[PBEsol+DMFT] MoZrSi6 (space group No. 123): electronic heat capacity coefficient γ = 16.664 mJ/(mol K²)
[r2SCAN] Rh9RuFe2 (space group No. 123): energy above hull = 21 meV/atom, cohesive energy = 5.45 eV/atom, states at Fermi level = 0.91 per eV per atom, unenhanced Sommerfeld coefficient = 25.8 mJ/(mol K²), density = 11.64 g/cm³
[r2SCAN] In4FeCa (space group No. 51): energy above hull = 119 meV/atom, cohesive energy = 2.90 eV/atom, states at Fermi level = 0.31 per eV per atom, unenhanced Sommerfeld coefficient = 4.38 mJ/(mol K²), density = 6.62 g/cm³
[r2SCAN] Pu3Rb5O12 (space group No. 189): energy above hull = 12 meV/atom, cohesive energy = 4.81 eV/atom, states at Fermi level = 0.23 per eV per atom, unenhanced Sommerfeld coefficient = 10.6 mJ/(mol K²), density = 5.96 g/cm³, formation energy with spin-orbit coupling = -2.506 eV/atom
[r2SCAN] CuY3 (space group No. 123): energy above hull = 59 meV/atom, cohesive energy = 4.13 eV/atom, states at Fermi level = 0.92 per eV per atom, unenhanced Sommerfeld coefficient = 8.72 mJ/(mol K²), density = 5.02 g/cm³
[r2SCAN] ZnFe6La12 (space group No. 71): energy above hull = 169 meV/atom, cohesive energy = 3.90 eV/atom, states at Fermi level = 0.95 per eV per atom, unenhanced Sommerfeld coefficient = 42.8 mJ/(mol K²), density = 6.39 g/cm³
[PBEsol+DMFT] In4Ti5, film, in (110) orientation,, ca. 7 Å thick: electronic heat capacity coefficient γ = 36.612 mJ/(mol K²)
[PBEsol+DMFT] GaMnVC (space group No. 186): electronic heat capacity coefficient γ = 23.464 mJ/(mol K²)